Calculated properties

At the r2SCAN-L level, TlAsSe2 [P2_1/c] shows a formation enthalpy of -0.3 eV per atom. At the r2SCAN level, ZrRhPtIn [F-43m] shows a formation enthalpy of -0.8 eV per atom. At the r2SCAN level, Pd3Bi4 [C2/m] shows a formation enthalpy of -0.2 eV per atom. According to r2SCAN+rVV10, Cu3In2GaO6 [C2/m] (remark: doubtful: it includes the strain energy of another functional's geometry) has a formation enthalpy of -1.4 eV per atom. At the r2SCAN level, ZrVSb [I4/mmm] shows a formation enthalpy of -0.6 eV per atom. At the r2SCAN level, LaPt2Ge3 [I4/mmm] shows a formation enthalpy of -0.8 eV per atom. At the r2SCAN level, Sc3MgRh4 [Im-3m] shows a formation enthalpy of -1.0 eV per atom. At the r2SCAN level, Sr2YS3 [P-3m1] shows a formation enthalpy of -2.4 eV per atom. According to r2SCAN, La3Ni2B2N3 [I4/mmm] has a formation enthalpy of -1.1 eV per atom. At the r2SCAN level, VMnIrGa [I-4m2] shows a formation enthalpy of -0.4 eV per atom. According to HSE06, Fr3HCl2 [P-3m1] has a formation enthalpy of -1.4 eV per atom. At the r2SCAN level, C14 MgCo2 shows a formation enthalpy of 0.0 eV per atom.